DFT results

| Formula | Symmetry | Method | Result |
|---|---|---|---|
| monoclinic V2(PO4)3 | C2, monoclinic | r2SCAN+U | conventional cell volume (68 atoms) 866.3 Å³ |
| PtAl | P63/mmc | OFR2 | volume of the conventional unit cell (4 atoms) 65.99 Å³ |
| orthorhombic Ta-Zn-Al compound Ta2ZnAl | Amm2, orthorhombic | BEEF-vdW | cell volume (8 atoms) 132.8 Å³; volume per atom 16.60 Å³ |
| YAlN2 | Pna21 | r2SCAN | unit cell volume 219.4 Å³; number of atoms in the cell 16 |